First-principles data

r2SCAN with HSE06 band edges gives Cl<sub>O</sub> in bismuth oxide BiO<sub>2</sub> (No. 15) (site 8f at 0.18 0.44 0.66) (remark: further charges may be stable) an ε(1+/1−) − E<sub>v</sub> of 2.14 eV.
PBEsol gives ZrNi<sub>2</sub>Cu<sub>3</sub> intermetallic (No. 191) (on the lattice of ZrNi2Zn3) a N(E) within ~0.2 eV of E<sub>F</sub> of 0.618 states/eV per atom, a largest on-site spin moment of 0.000 μB, a ħω_p (directional average) of 3.986 eV, a free-carrier plasma energy in the ab plane of 3.193 eV, a c-axis Drude plasma frequency of 5.222 eV and a direction-averaged resistivity scaling figure of merit (ρ<sub>0λ</sub>) of 13.64 10⁻¹⁶ Ω m².
r2SCAN+U predicts that the yttrium molybdenum oxide Y<sub>5</sub>Mo<sub>2</sub>O<sub>12</sub> (No. 12) has a mean atoms-in-molecules (AIM) charge on Y of 2.25 e, a mean atoms-in-molecules (AIM) charge on Mo of 2.39 e and a mean atoms-in-molecules (AIM) charge on O of -1.34 e.
r2SCAN + spin-orbit coupling gives the palladium niobium oxide PdNb<sub>2</sub>O<sub>6</sub> (No. 15) a SOC-induced valence-band spin splitting of 0.00 meV, a coefficient α of the SOC-induced valence-band spin splitting of 0.00 eV Å, a conduction-band spin splitting of 0.00 meV and a SOC-induced spin-splitting parameter α (conduction band) of 0.00 eV Å.
PBEsol gives the rubidium gold sulfide RbAuS<sub>2</sub> (No. 127) a lowest ω<sub>opt</sub>(Γ) (< 0 if imaginary) of 29.05 cm⁻¹, a direction-averaged optical dielectric constant of 6.302, an orientation-averaged phonon thermal conductivity at 300 K of 3.321 W/(m K), a 300 K lattice thermal conductivity (LTC) transverse to the c axis of 0.831 W/(m K), a κ<sub>ph</sub> ∥ c at 300 K of 8.301 W/(m K) and an orientation-averaged phonon thermal conductivity at 300 K for isotopically pure material of 3.359 W/(m K).
r2SCAN+rVV10 gives C<sub>8</sub>H<sub>4</sub>Br<sub>6</sub> (No. 14) a conduction-band effective mass of 2.20 m0.
r2SCAN+U predicts that Mn<sub>2</sub>O<sub>3</sub>Br (No. 62) has a manganese 3d occupation number per atom of 4.9, a VBM-referenced center of mass of the occupied Mn 3d partial DOS of -4.34 eV, an oxygen 2p occupation number per atom of 4.9, a VBM-referenced center of mass of the occupied O 2p partial DOS of -3.85 eV, a bromine 4p occupation number per atom of 5.3 and a VBM-referenced center of mass of the occupied Br 4p partial DOS of -2.53 eV.
r2SCAN with HSE06 band edges gives NiAs-type BaO a p-type Fermi-level pinning energy relative to the valence band maximum of 0.21 eV and an n-type Fermi-level limit below the conduction band edge of -0.38 eV.
r²SCAN predicts that the strontium titanium nitride SrTiN<sub>2</sub> (No. 129) (at 600 K) has an a-axis phonon thermal conductivity κ<sub>ph</sub> of 5.7 W/(m K), a lattice thermal conductivity along [010] of 5.7 W/(m K) and a lattice thermal conductivity along [001] of 4.8 W/(m K).
r²SCAN gives Ti<sub>2</sub>NH (No. 156) a ρλ product along the least favorable axis of 19.6 ×10⁻¹⁶ Ω m².
r2SCAN+D3(BJ) gives neutral V<sub>S</sub> (6-fold site) in Bi<sub>3</sub>TeS<sub>2</sub> (No. 164) (48-atom cell, from the pure elements) an E<sub>f</sub> of 2.36 eV.
r²SCAN gives SrBi<sub>2</sub>O<sub>3</sub>(TeO<sub>3</sub>) (No. 146) a specific heat at constant volume at 298 K of 0.291 J g⁻¹ K⁻¹.
r2SCAN+rVV10 predicts that Cd<sub>2</sub>SbAt (No. 122) has an effective mass of conduction electrons within the a–b plane of 0.071 m0 and an electron effective mass along [001] of 0.081 m0.
HSE06 gives Sc<sub>2</sub>Ta<sub>2</sub>BC<sub>2</sub> (No. 1) a mean atomic volume of 14.0 Å^3/atom.
HSE06 gives BaP<sub>2</sub>S<sub>6</sub> (No. 15) a calculated E<sub>gap</sub> of 3.08 eV.
r²SCAN predicts that NbVW (Cmme) has an E<sub>f</sub> of -0.02 eV per atom.
r²SCAN gives Hf<sub>4</sub>SnC<sub>2</sub>P (No. 187) a mean atomic volume of 16.3 Å^3/atom.
r2SCAN + spin-orbit coupling gives Co3Ir (Cmmm) a magnetic polarization J (spin only) of 1.61 T.
PBEsol predicts that ordered In<sub>0.25</sub>Ga<sub>0.25</sub>Al<sub>0.5</sub>P (No. 8) (remark: without LO-TO splitting) has a highest phonon wavenumber at q = 0 (without LO–TO splitting) of 440 cm⁻¹.
r²SCAN predicts that YMgZn (P63/mmc) has an ε″ (interband, 3 eV) of 17 and an ε″ (interband, 5 eV) of 6.0.
r²SCAN predicts that the (0 1 0) surface of rubidium sodium hydride RbNa<sub>2</sub>H<sub>3</sub> (No. 71) (9.5 Å film) has a surface ionization potential of 4.23 eV.
r2SCAN shifted to the HSE06 gap gives the thallium indium fluoride TlIn<sub>3</sub>F<sub>10</sub> (No. 51) a refractive index n (λ → ∞) of 1.60, a high-frequency dielectric constant of 2.55, a n(589 nm) of 1.62, a birefringence in the long-wavelength limit of 0.002, an optical anisotropy Δn (589 nm) of 0.001 and a constringence of 45.
r²SCAN predicts that the KLaFe(CN)<sub>6</sub>(10-12) surface (No. 163) (terminated by N over N (out of C<sub>2</sub>N), 2 C (out of C<sub>2</sub>N) and N) has a surface energy γ of 0.52 J/m2.
HSE06 + spin-orbit coupling predicts that electrons in Sr3SeO6 (P21/c) has a thermoelectric power (TEP) at 600 K with doping of 1e+18 per cubic centimetre of -626 μV/K, a thermoelectric power (TEP) at 600 K with doping of 1e+19 per cubic centimetre of -429 μV/K, a thermoelectric power (TEP) at 600 K with doping of 1e+20 per cubic centimetre of -243 μV/K and a thermoelectric power (TEP) at 600 K with doping of 1e+21 per cubic centimetre of -101 μV/K.